Computed values

Compound & Symmetry & Theory & Remark & Result \\
\hline
K2TlFeO4 & I-4 & r2SCAN & not the ground state & unit cell volume 275.7 Å³; number of formula units Z 2 \\
Cd$_2$YNaTe$_2$Se$_2$ & #166 & r2SCAN+rVV10 & - & unit cell volume (hexagonal axes) 725.8 Å³; number of atoms in the cell 24; volume per atom 30.24 Å³ \\
TiCoNi2Al2 & P3m1 & WC & - & unit cell volume (6 atoms) 72.64 Å³ \\
scandium monoxide & #225 & r2SCAN & - & unit cell volume 87.76 Å³; number of formula units Z 4 \\
Y3Ni4Sn4 & Immm & r2SCAN & - & unit cell volume (Z = 2) 453.0 Å³ \\
NdAsTe & #62 & r2SCAN+rVV10 & - & unit cell volume (Z = 4) 324.1 Å³ \\
MoCo & #187 & PBE & - & unit cell volume 26.52 Å³; number of formula units Z 1 \\
Tm & P63/mmc & r2SCAN & - & unit cell volume (2 atoms) 65.87 Å³ \\
BiIrSc & #216 & PBE & - & unit cell volume 273.0 Å³; number of formula units Z 4 \\
Ge3TeI2Br2 & Cm & r2SCAN+rVV10 & - & unit cell volume (16 atoms) 502.6 Å³ \\
Ta$_3$AuBi$_{12}$O$_{28}$ & #1 & HSE06 & - & unit cell volume (44 atoms) 682.4 Å³ \\
MgCuAg2 & I4/mmm & r2SCAN & - & unit cell volume 127.8 Å³; number of formula units Z 2 \\
UBe & Cmcm & r2SCAN & - & unit cell volume (Z = 4) 122.6 Å³ \\
indium arsenide & #187 & rev-vdW-DF2 & - & unit cell volume (2 atoms) 46.59 Å³; volume per atom 23.29 Å³ \\
EuGa$_3$B$_4$O$_{12}$ & #5 & r2SCAN & - & unit cell volume (40 atoms) 387.6 Å³; volume per atom 9.690 Å³ \\
monoclinic hafnium oxide & #14 & MACE-MPA-0+D3(BJ) (machine-learned potential) & - & unit cell volume 138.8 Å³; number of atoms in the cell 12 \\